Computed values

TiVMo (space group P3m1, No. 156); r²SCAN; bulk modulus B 170 GPa
NiPt₃B₂ (space group C2/m, No. 12); r²SCAN; bulk modulus B 247 GPa
NiPd5In4 (space group C2/m); PBEsol; bulk modulus B 118 GPa
Hf₃ZrTa₄Nb₈ (space group Pm3̄m, No. 221); PBEsol; bulk modulus B 155 GPa
Ca₂RuP₄ (space group P2₁/c, No. 14); r²SCAN; bulk modulus B 90 GPa
ZrTiPd₂Sn₂ (space group Pm, No. 6); r²SCAN; bulk modulus B 129 GPa
HgSn₃SbP (space group P2₁/m, No. 11); r²SCAN+rVV10; bulk modulus B 38 GPa
FeNiCu₂ (space group I4̄m2, No. 119); EAM (force field); bulk modulus B 132 GPa
Cr4N (space group I41md); r²SCAN; bulk modulus B 115 GPa
As₂Te₂S (space group R3̄m, No. 166); r²SCAN+rVV10; bulk modulus B 37 GPa
Nd(NH₂SO₃)₃·2H₂O (space group P1̄, No. 2); r²SCAN+rVV10; bulk modulus B 29 GPa
Pt2AgSn4 (space group R-3m); r²SCAN; bulk modulus B 92 GPa
Sc₆Zn₅Ge (space group Cmmm, No. 65); r²SCAN; bulk modulus B 84 GPa
tetragonal YOF (space group P4/nmm); r²SCAN; bulk modulus B 136 GPa
ScHf₄Ti (space group C2, No. 5); r²SCAN; bulk modulus B 100 GPa
Li₂BaGa₂Ge₂ (space group R3̄m, No. 166); r²SCAN; bulk modulus B 48 GPa